First-principles data

## CsAg2Cl2I (space group P21/m)
vdW-DF-cx results
unit cell volume (Z = 2): 369.4 Å³

## PbVO2H (space group P4/mmm)
r²SCAN results
unit cell volume (Z = 1): 58.34 Å³
volume per atom: 11.67 Å³

## Ni₂HfGe₂ (space group P4/nmm)
r²SCAN results
unit cell volume (Z = 2): 144.3 Å³

## Ga₂SbI (space group P6̄m2)
rev-vdW-DF2 results
unit cell volume (Z = 2): 272.4 Å³
volume per atom: 34.04 Å³

## CuAuZn₂Ge₂ (space group R3m)
PET-OMat-S (machine-learned potential) results
unit cell volume (hexagonal axes, 18 atoms): 321.1 Å³

## CaSrSb (space group I4/mmm)
HSE results
unit cell volume (12 atoms): 422.6 Å³

## NiMo(BO₃)₂ (space group R3̄)
r²SCAN+U results
unit cell volume (hexagonal axes, Z = 3): 279.9 Å³

## Cd5ZnSe4Te2 (space group P3m1)
r²SCAN results
unit cell volume: 358.4 Å³
number of atoms in the cell: 12

## In₇P₄Sb₃ (space group R3m)
MACE-MPA-0 (machine-learned potential) results
unit cell volume (hexagonal axes, 42 atoms): 1279 Å³

## AlMo₅ (space group Cmmm)
HSE results
unit cell volume: 183.2 Å³
number of atoms in the cell: 12

## Ni₄B₃ (space group Pnma)
MACE-MPA-0 (a learned potential that was trained on PBE), at its own relaxed structure and not DFT's results
unit cell volume (Z = 4): 233.2 Å³
volume per atom: 8.330 Å³

## NdCuO2 (space group R-3m)
r²SCAN results
unit cell volume (hexagonal axes, Z = 3): 206.5 Å³

## LuAg4 (space group I4/m)
HSE results
unit cell volume: 191.3 Å³
number of atoms in the cell: 10

## GdZnI₅ (space group C2/c)
r²SCAN results
unit cell volume: 1263 Å³
number of formula units Z: 4

## W₅Au₃ (space group Im3̄m)
PET-OMat-S (machine-learned potential) results
unit cell volume (Z = 2): 266.2 Å³
volume per atom: 16.64 Å³

## HfSn₃O₈ (space group Cmmm)
GGA-PBEsol results
unit cell volume (24 atoms): 260.7 Å³

## BaSrCdLaTe₄ (space group P2/m)
r²SCAN results
unit cell volume: 291.3 Å³
number of formula units Z: 1
volume per atom: 36.41 Å³

## Pb₆S₅Se (space group C2/m)
HSE results
unit cell volume: 648.5 Å³
number of formula units Z: 2

## Heusler MnPd₂In
GGA-PBEsol results
unit cell volume (16 atoms): 251.0 Å³
volume per atom: 15.69 Å³

## ScZrNi₄Ga₂ (space group Amm2)
r²SCAN results
unit cell volume: 229.0 Å³
number of formula units Z: 2

## Ti₂Mo₂Ru (space group I4/mmm)
r²SCAN results
unit cell volume: 151.6 Å³
number of formula units Z: 2
volume per atom: 15.16 Å³

## TlZrS₂F (space group P2₁/m)
r²SCAN results
unit cell volume: 239.8 Å³
number of atoms in the cell: 10
volume per atom: 23.98 Å³

## Ni₄Bi₃AsP₄ (space group P1)
GGA-PBEsol results
unit cell volume: 202.6 Å³
number of formula units Z: 1
volume per atom: 16.88 Å³

## YPd2Au (space group P4/mmm)
r²SCAN results
unit cell volume: 71.24 Å³
number of atoms in the cell: 4

## TiB₄O₂N₄ (space group P1̄)
r²SCAN results
unit cell volume: 684.4 Å³
number of atoms in the cell: 66

## Ba₂Ir (space group C2/m)
r²SCAN+rVV10 results
unit cell volume (Z = 4): 477.2 Å³

## PrAlH₆ (space group R3̄m)
MACE-MPA-0 (machine-learned potential) results
unit cell volume (hexagonal axes): 228.2 Å³
number of atoms in the cell: 24

## La₂Ag₃Ni (space group Pmm2)
GGA-PBEsol results
unit cell volume: 134.8 Å³
number of atoms in the cell: 6

## CsNbW₂Se₆ (space group P6̄2m)
r²SCAN+rVV10 results
unit cell volume (Z = 1): 272.2 Å³

## Hf₅ZrC₄ (space group C2/m)
r²SCAN results
unit cell volume: 300.2 Å³
number of formula units Z: 2
volume per atom: 15.01 Å³

## CuAu₄Si (space group P1̄)
r²SCAN results
unit cell volume: 201.4 Å³
number of formula units Z: 2

## Tm(SeO₃)Cl (space group Pnma)
r²SCAN results
unit cell volume: 428.2 Å³
number of atoms in the cell: 24